SevenNet-l3i5 (machine-learned potential) run on ditantalum nitride (space group I4_1/amd, tetragonal) finished: conventional cell volume = 163.1 Å³, number of formula units Z = 4
LDA run on silver fluoride (space group P6_3/mmc, hexagonal) (remark: doubtful: it relaxed to a cell whose proportions differ from the given one's by over 8%) finished: volume of the unit cell = 50.98 Å³, number of formula units Z = 2, volume per atom = 12.75 Å³